[PET-OMat-S (machine-learned potential)] SnPb5S3Se3 in Cm: cell volume V (24 atoms) = 678.0 Å³
[DFT-PBE] KAu2O4 in I41/a: cell volume V = 453.6 Å³, number of atoms in the cell = 28
[DFT-PBEsol] CdPb in P4/mmm: cell volume V = 51.91 Å³, number of formula units Z = 1
[DFT-r2SCAN] In in Im-3m: cell volume V = 53.31 Å³, number of atoms in the cell = 2
[PET-OMAD-S (machine-learned potential)] RbZn4As3 in P4/mmm: cell volume V = 173.9 Å³, number of atoms in the cell = 8, volume per atom = 21.73 Å³
[DFT-PBEsol] AgInW2O8 in P2/c: cell volume V = 299.4 Å³, number of formula units Z = 2
[r2SCAN-L] V2NiSi2 in P4/mbm: cell volume V = 125.2 Å³, number of formula units Z = 2
[DFT-PBE] Hf5Zr3Si8 in C2: cell volume V (32 atoms) = 554.2 Å³
[MACE-MPA-0 (machine-learned potential)] Ag2Fe2TiSe6 in P-31m (remark: doubtful: it relaxed to a cell whose proportions differ from the given one's by over 8%): cell volume V (Z = 1) = 229.8 Å³, volume per atom = 20.89 Å³
[PET-OMat-S (machine-learned potential)] CoNi2Ag3 in Cm: cell volume V = 174.5 Å³, number of atoms in the cell = 12
[WC] In2Ga3PSb4 in R3m: cell volume V (hexagonal axes) = 893.5 Å³, number of atoms in the cell = 30
[MACE-MPA-0 (machine-learned potential)] CaLa2FeO6 in R-3: cell volume V (hexagonal axes) = 408.4 Å³, number of formula units Z = 3